Computed values

rock-salt CaTe, biaxially strained by -3% in the (111) plane, cell otherwise fixed / DFT-PBEsol / theoretical smallest direct gap: 2.238 eV
BeTe [F-43m], +0.5% uniaxial strain along [111] / GW (G0W0 from PBEsol) / theoretical smallest direct gap: 4.532 eV; vs experiment: unstrained BeTe (F-43m): smallest direct gap 4.1 eV (298 K)
SnC [P6₃mc, No. 186], under uniaxial strain of -3% in the [11̄00] direction / DFT-PBEsol / theoretical smallest direct gap: 0.790 eV
CuAu-ordered InGaP2 [P-4m2], +2% biaxial strain in the (001) plane / rSCAN / theoretical smallest direct gap: 1.237 eV; vs experiment: unstrained Ga0.5In0.5P (alloy, F-43m): band gap 1.9 eV (298 K, direct, disordered, lattice-matched to GaAs, spectroscopic ellipsometry)
cubic BaF2 [Fm-3m] / DFT-HSE06 / theoretical smallest direct gap: 8.961 eV; vs experiment: smallest direct gap 11.0 eV (fluorite, single crystal, Γ15-Γ1 interband transition, above exciton peak, reflection spectra)
β-Si₃N₄ / DFT-HSE06 / theoretical smallest direct gap: 5.934 eV; vs experiment: Si3N4 (c (cubic), Fd-3m): band gap 4.8 eV
HfZrO₄ [Pban, No. 50] / DFT-r2SCAN / theoretical smallest direct gap: 4.881 eV
SnS₂, sheet, 180°-twisted bilayer, S-on-S stacking / HSE06+D3(BJ) / theoretical smallest direct gap: 2.591 eV